With HSE06, we obtain for Sc on Hf's site next to Si on Hf's site in HfZrO4 [Pc] (an ordered alloy) (remark: the host may rearrange around Sc_Hf–Si_Hf(+1); shallow levels aren't counted) a highest stable charge of 1 e.
With r2SCAN, we obtain for tetragonal Ag12InSn2 [I4/m, tetragonal] a density of states within about 0.4 eV of the Fermi level of 0.258 states/eV per atom and an energy of mixing from Ag4In and Ag4Sn in the I4/m structure of -1.603 meV/atom.
With MACE-MPA-0 (machine-learned potential), we obtain for orthorhombic AuInNi [Imma, orthorhombic] (uniaxial strain ∥ [010]: +1%) (remark: without LO-TO splitting) a highest zone-center phonon of 211 cm⁻¹.
With r2SCAN+U, we obtain for monoclinic Ag3F6I2U [C2/m, monoclinic] an electrons per atom (filled shells, Ag 4d) of 9.9, a band centre from the valence band top (filled shells, Ag 4d) of -2.24 eV, an electrons per atom (filled shells, U 6d) of 1.3, a band centre from the valence band top (filled shells, U 6d) of -5.45 eV, an electrons per atom (filled shells, U 5f) of 2.4 and a band centre from the valence band top (filled shells, U 5f) of -2.95 eV.
Calculations on La6Co2Pt [P-31m] with r2SCAN+rVV10 yield a permittivity at 633 nm (ε1) of -3.4 and a permittivity at 633 nm (ε2) of 15.
Calculations on Ca3NiIn3Ge2 [P-62m] with r2SCAN yield a mean Bader charge (Ca) of 1.35 e, a mean Bader charge (Ni) of -0.83 e, a mean Bader charge (In) of -0.14 e and a mean Bader charge (Ge) of -1.41 e.
Calculations on monoclinic Ag3Cl2F6Nb [C2/m, monoclinic] with r2SCAN yield an electron mass (at 2° from the normal to the ab plane) of 11 m_e.
Calculations on the (100) face of tetragonal IrSi3Y [I4mm, tetragonal] with r2SCAN yield a surface energy of 1.31 J/m².
Calculations on tetragonal AgAsIn2S2 [I-4m2, tetragonal] with r2SCAN+rVV10 yield a formation energy of -0.46 eV per atom.
Calculations on triclinic ordered Sb2Se0.75S2.25 [P-1, triclinic] with r2SCAN+rVV10 yield an isochoric specific heat at 298 K of 0.314 J/(g K).
With r2SCAN, we obtain for TiPdCu2Zn [P21/m] a resistivity times mean free path along worst axis of 28.1 ×10⁻¹⁶ Ω m² and a spin polarisation of current of 3 %.
With r2SCAN, we obtain for β-CeOPZn a calculated least direct gap slope with log volume of 2.42 eV, a log moment slope with log volume of 0.32 and a hydrostatic bulk modulus of 97.6 GPa.
With r2SCAN+rVV10, we obtain for triclinic C14H6Dy2K2O18 [P-1, triclinic] a bulk modulus of 37 GPa.
Calculations on La2Au2Zn [P4/mbm] with r2SCAN yield a plasma frequency of 3.87 eV, a rms Fermi velocity of 4.28 ×10⁵ m/s, a resistivity times mean free path of 15.0 ×10⁻¹⁶ Ω m², a lowest plasma frequency of 3.75 eV, a highest plasma frequency of 4.09 eV and a resistivity times mean free path along best axis of 13.3 ×10⁻¹⁶ Ω m².
Calculations on monoclinic nickel(II) tungstate [P2/c, monoclinic] ((010) plane strained biaxially by -0.75%) with PBEsol+DMFT (remark: not the ground state) yield a largest lasting moment of a d shell in the paramagnet of 1.848 μB and a largest instantaneous moment of a d shell of 1.893 μB.
Calculations on tetragonal As2Ir2Sr [I4/mmm, tetragonal] with rev-vdW-DF2 yield a bulk modulus of 97 GPa.